DFT results

formula, symmetry, system, functional, remark, "E_bind (Fermi level at the host's own trapped hole's level, energy cost of separating the pair) [eV]"
monoclinic hafnium oxide, "P2_1/c, no. 14", Y_Hf–H_i pair, HSE06, the host may rearrange around Y_Hf(+1), 0.06